FeNiRhZn in F-43m, cubic by r2SCAN → Fe-3d N(E_F) per eV per Fe atom 0.83, Ni-3d N(E_F) per eV per Ni atom 1.14, Rh-4d N(E_F) per eV per Rh atom 0.58, Zn-3d N(E_F) per eV per Zn atom 0.007
HfZnGa in P-6m2, hexagonal by r2SCAN → Hf-5d N(E_F) per eV per Hf atom 0.73, Zn-3d N(E_F) per eV per Zn atom 0.018, Ga-4s N(E_F) per eV per Ga atom 0.011, Ga-4p N(E_F) per eV per Ga atom 0.12
BaIn₄ in P-1, triclinic by r2SCAN → Ba-5d N(E_F) per eV per Ba atom 0.23, In-5s N(E_F) per eV per In atom 0.050, In-5p N(E_F) per eV per In atom 0.24
YPd₄Ge₂ in P4₂/mnm, tetragonal by r2SCAN → Y-4d N(E_F) per eV per Y atom 0.63, Pd-4d N(E_F) per eV per Pd atom 0.30, Ge-4s N(E_F) per eV per Ge atom 0.034, Ge-4p N(E_F) per eV per Ge atom 0.50
Mg4Sn in Imma by r2SCAN → Sn-5s N(E_F) per eV per Sn atom 0.033, Sn-5p N(E_F) per eV per Sn atom 0.28
La₈CoNiRu₂ in P2/m, monoclinic by r2SCAN → La-5d N(E_F) per eV per La atom 0.73, La-4f N(E_F) per eV per La atom 0.066, Co-3d N(E_F) per eV per Co atom 0.30, Ni-3d N(E_F) per eV per Ni atom 0.18, Ru-4d N(E_F) per eV per Ru atom 0.15
Ti₅NbCo₆ in Immm, orthorhombic by r2SCAN → Ti-3d N(E_F) per eV per Ti atom 0.82, Nb-4d N(E_F) per eV per Nb atom 1.34, Co-3d N(E_F) per eV per Co atom 0.26
La₈RuRh₅ in I-4, tetragonal by r2SCAN → La-5d N(E_F) per eV per La atom 0.51, La-4f N(E_F) per eV per La atom 0.047, Ru-4d N(E_F) per eV per Ru atom 0.23, Rh-4d N(E_F) per eV per Rh atom 0.13
Ba₂PdAu₃Ge₄ in P-4m2, tetragonal by r2SCAN → Ba-5d N(E_F) per eV per Ba atom 0.52, Pd-4d N(E_F) per eV per Pd atom 0.39, Au-5d N(E_F) per eV per Au atom 0.14, Ge-4s N(E_F) per eV per Ge atom 0.073, Ge-4p N(E_F) per eV per Ge atom 0.58
TiPd₂CuAu in P2₁/m, monoclinic by r2SCAN → Ti-3d N(E_F) per eV per Ti atom 1.37, Pd-4d N(E_F) per eV per Pd atom 0.24, Cu-3d N(E_F) per eV per Cu atom 0.10, Au-5d N(E_F) per eV per Au atom 0.092
Sc₃InSn₂ in C2/c, monoclinic by r2SCAN → Sc-3d N(E_F) per eV per Sc atom 0.96, In-5s N(E_F) per eV per In atom 0.028, In-5p N(E_F) per eV per In atom 0.60, Sn-5s N(E_F) per eV per Sn atom 0.027, Sn-5p N(E_F) per eV per Sn atom 0.36
La₂Ni₄In₃ in Cmce, orthorhombic by r2SCAN → La-5d N(E_F) per eV per La atom 0.58, La-4f N(E_F) per eV per La atom 0.069, Ni-3d N(E_F) per eV per Ni atom 0.57, In-5s N(E_F) per eV per In atom 0.040, In-5p N(E_F) per eV per In atom 0.50
La₂CoRh₄P₃ in P-4m2, tetragonal by r2SCAN → La-5d N(E_F) per eV per La atom 0.47, La-4f N(E_F) per eV per La atom 0.077, Co-3d N(E_F) per eV per Co atom 0.71, Rh-4d N(E_F) per eV per Rh atom 0.68, P-3p N(E_F) per eV per P atom 0.28
Sc₃InC₂ in P6₃/mmc, hexagonal by r2SCAN → Sc-3d N(E_F) per eV per Sc atom 0.17, In-5s N(E_F) per eV per In atom 0.082, In-5p N(E_F) per eV per In atom 0.57, C-2p N(E_F) per eV per C atom 0.21
LaRu₂Zn₂C in P4/mmm, tetragonal by r2SCAN → La-5d N(E_F) per eV per La atom 0.80, La-4f N(E_F) per eV per La atom 0.10, Ru-4d N(E_F) per eV per Ru atom 0.50, Zn-3d N(E_F) per eV per Zn atom 0.015, C-2p N(E_F) per eV per C atom 0.15
PrRhGe in Pnma by r2SCAN → Pr-5d N(E_F) per eV per Pr atom 0.61, Rh-4d N(E_F) per eV per Rh atom 0.62, Ge-4s N(E_F) per eV per Ge atom 0.035, Ge-4p N(E_F) per eV per Ge atom 0.61
AgAuZn in P-6m2, hexagonal by r2SCAN → Ag-4d N(E_F) per eV per Ag atom 0.043, Au-5d N(E_F) per eV per Au atom 0.063, Zn-3d N(E_F) per eV per Zn atom 0.005
Hf₂Pt₃Au in P4mm, tetragonal by r2SCAN → Hf-5d N(E_F) per eV per Hf atom 0.35, Pt-5d N(E_F) per eV per Pt atom 0.10, Au-5d N(E_F) per eV per Au atom 0.022
LiMo₆S₈ in R-3, rhombohedral by r2SCAN → Mo-4d N(E_F) per eV per Mo atom 0.92, S-3p N(E_F) per eV per S atom 0.24
CaC18 in P-62m by r2SCAN+rVV10 → Ca-3d N(E_F) per eV per Ca atom 0.58, C-2p N(E_F) per eV per C atom 0.090
MgZnMn₄S₈ in I-4m2, tetragonal by r2SCAN → Zn-3d N(E_F) per eV per Zn atom 0.008, Mn-3d N(E_F) per eV per Mn atom 0.36, S-3p N(E_F) per eV per S atom 0.28
CaNi₄Si₂ in P4₂/mnm, tetragonal by r2SCAN → Ca-3d N(E_F) per eV per Ca atom 0.24, Ni-3d N(E_F) per eV per Ni atom 0.54, Si-3p N(E_F) per eV per Si atom 0.40
SrIrGa in C2/m, monoclinic by r2SCAN → Sr-4d N(E_F) per eV per Sr atom 0.43, Ir-5d N(E_F) per eV per Ir atom 0.85, Ga-4s N(E_F) per eV per Ga atom 0.070, Ga-4p N(E_F) per eV per Ga atom 0.48
IrPt₃Sn₄ in P2/m, monoclinic by r2SCAN → Ir-5d N(E_F) per eV per Ir atom 0.41, Pt-5d N(E_F) per eV per Pt atom 0.24, Sn-5s N(E_F) per eV per Sn atom 0.063, Sn-5p N(E_F) per eV per Sn atom 0.38